YAgMg [P-62m]
functional: PBEsol
volume of the conventional unit cell: 203.5 Å³
number of formula units Z: 3

Ba<sub>4</sub>Mg<sub>4</sub>AsP<sub>3</sub>O<sub>2</sub> [Amm2]
functional: HSE06
volume of the conventional unit cell: 633.1 Å³
number of formula units Z: 2

AgWCl<sub>6</sub> [P-1]
functional: r2SCAN+U+rVV10
volume of the conventional unit cell (8 atoms): 189.0 Å³

CoAsO<sub>4</sub> [I4<sub>1</sub>md]
functional: r2SCAN+U
volume of the conventional unit cell (Z = 4): 214.6 Å³
volume per atom: 8.940 Å³

Pt4NiCu4 [I4/mmm]
functional: EAM (force field)
volume of the conventional unit cell (18 atoms): 225.6 Å³
volume per atom: 12.53 Å³

ThZrCo2Ge4 [Immm]
functional: r²SCAN
volume of the conventional unit cell (32 atoms): 544.3 Å³

In<sub>3</sub>GaSb<sub>4</sub> [Cm]
functional: PBE
volume of the conventional unit cell: 557.2 Å³
number of atoms in the cell: 16
volume per atom: 34.83 Å³

Sn2Ta3SbO12 [P1]
functional: PBEsol
volume of the conventional unit cell (18 atoms): 231.8 Å³

Ca2CdAs2 [Cmc21]
functional: r2SCAN+rVV10
volume of the conventional unit cell (Z = 4): 501.2 Å³

C<sub>6</sub>H<sub>6</sub>CoN<sub>8</sub>O<sub>4</sub> [C2/c]
functional: r2SCAN+rVV10
volume of the conventional unit cell (Z = 4): 959.0 Å³

Li<sub>2</sub>PbIn [P4/mmm]
functional: PBE
volume of the conventional unit cell (Z = 1): 85.15 Å³
volume per atom: 21.29 Å³

rock-salt YAs [Fm-3m]
functional: PET-MAD-S 1.6 (machine-learned potential)
volume of the conventional unit cell: 197.2 Å³
number of formula units Z: 4

β-ThNa2F6
functional: r2SCAN0
volume of the conventional unit cell: 115.9 Å³
number of atoms in the cell: 9

NH<sub>2</sub>Cl<sub>3</sub> [P2<sub>1</sub>/m]
functional: r2SCAN+D4
volume of the conventional unit cell (12 atoms): 210.1 Å³
volume per atom: 17.51 Å³

GeSnTe<sub>2</sub> [P4/mmm]
functional: LDA
volume of the conventional unit cell: 114.2 Å³
number of atoms in the cell: 4
volume per atom: 28.56 Å³

SrBi<sub>2</sub>O<sub>6</sub> [P-31m]
functional: B3LYP
volume of the conventional unit cell (9 atoms): 148.1 Å³

ZrTi<sub>3</sub>O<sub>8</sub> [C222]
functional: PBEsol
volume of the conventional unit cell: 289.5 Å³
number of formula units Z: 2

Pb<sub>3</sub>SrO<sub>4</sub> [Cmmm]
functional: r2SCAN+rVV10
volume of the conventional unit cell: 275.4 Å³
number of atoms in the cell: 16

anatase-type ZrO<sub>2</sub> [I4<sub>1</sub>/amd]
functional: HSE06
volume of the conventional unit cell (Z = 4): 171.1 Å³

LaAl<sub>2</sub>Si<sub>2</sub> [Fmmm]
functional: r²SCAN
volume of the conventional unit cell (Z = 4): 385.3 Å³

CuCoF6 [C2/c]
functional: r2SCAN+U
volume of the conventional unit cell (32 atoms): 352.3 Å³

AgYTe<sub>2</sub> [R3m]
functional: PBEsol
volume of the conventional unit cell (hexagonal axes, 12 atoms): 406.7 Å³
volume per atom: 33.89 Å³

Ca2GeSe3 [P-3m1]
functional: PBEsol
volume of the conventional unit cell: 145.9 Å³
number of atoms in the cell: 6

LaNiRuSi<sub>2</sub> [P4/nmm]
functional: PET-OMat-S (machine-learned potential)
volume of the conventional unit cell: 169.8 Å³
number of formula units Z: 2
volume per atom: 16.98 Å³

CsMgAgS<sub>2</sub> [Cmme]
functional: AM05
volume of the conventional unit cell: 545.8 Å³
number of formula units Z: 4

MgHg<sub>3</sub>S<sub>4</sub> [Pm]
functional: PBEsol
volume of the conventional unit cell: 197.9 Å³
number of formula units Z: 1
volume per atom: 24.74 Å³

B1 LaSb
functional: PBEsol
volume of the conventional unit cell (8 atoms): 268.7 Å³
volume per atom: 33.59 Å³

GaAl<sub>3</sub>SbAs<sub>3</sub> [R3m]
functional: PBEsol
volume of the conventional unit cell (hexagonal axes, 24 atoms): 581.3 Å³

RuBr<sub>2</sub>F [Immm]
functional: r2SCAN+rVV10
volume of the conventional unit cell (Z = 2): 173.0 Å³
volume per atom: 21.63 Å³

SnTe<sub>2</sub> [P2<sub>1</sub>/c]
functional: r2SCAN+D3(BJ)
volume of the conventional unit cell (12 atoms): 446.0 Å³

Ag<sub>7</sub>Pb [Fm-3m]
functional: mBEEF
volume of the conventional unit cell: 598.9 Å³
number of atoms in the cell: 32

Ca2Hg3Ge [R-3m]
functional: SevenNet-0 (machine-learned potential)
volume of the conventional unit cell (hexagonal axes): 456.5 Å³
number of formula units Z: 3